r²SCAN gives Al5P3Se3 in Pmm2 a hole effective mass along the a axis of 0.36 m₀ and a c-axis hole effective mass of 3.1 m₀.